Computed values

## orthorhombic Na<sub>2</sub>HgIn<sub>3</sub> in Pmm2
r2SCAN meta-GGA results
hyperbolic window width: 0.00 eV
average imaginary part of the interband relative permittivity (800–2500 nm): 21

## orthorhombic Rb<sub>2</sub>Te<sub>3</sub> in Pnma, O<sub>Te</sub> center, Wyckoff 4c, x = 0.24, y = 0.25, z = 0.78
r2SCAN+rVV10 with HSE06 band edges results
remark: further charges may be stable
ZPL (h⁺ capture at q = -2): 0.99 eV
structural relaxation energy after a defect of charge -2 captures a hole: 0.37 eV
mean energy of the phonons coupled to hole capture by a centre of charge -2: 10 meV
Huang–Rhys factor (lower bound) for hole capture in the -2 charge state: 37.9
classical nonradiative hole-trapping barrier (defect charge -2 before capture): 0.26 eV
PL band maximum ħω_max for radiative capture of a VBM hole in charge state -2: 0.62 eV

## orthorhombic Sb<sub>6</sub>O<sub>7</sub>(SO<sub>4</sub>)<sub>2</sub> in Ccc2
r2SCAN meta-GGA results
number of electrons in occupied 3p states per S atom: 1.2
occupied S 3p band center relative to the valence band maximum: -6.37 eV

## hexagonal WRu<sub>3</sub> in P6<sub>3</sub>/mmc
r2SCAN meta-GGA results
percent a-axis strain at 1% volumetric strain: 0.35
axial strain ε<sub>c</sub> (%) at a volume strain of 1%: 0.30